Computed values

| formula | space group | method | result |
|---|---|---|---|
| TaFeO4 | Cmcm | PET-OMat-S (machine-learned potential) | unit cell volume (24 atoms) 323.2 Å³; volume per atom 13.47 Å³ |
| TiCuZn | P4mm | r2SCAN meta-GGA | unit cell volume (6 atoms) 83.75 Å³ |
| LuOF | Pca21 | HSE06 hybrid DFT | unit cell volume (Z = 4) 157.6 Å³ |
| rock-salt PbTe | Fm-3m | AM05 | unit cell volume (Z = 4) 269.8 Å³ |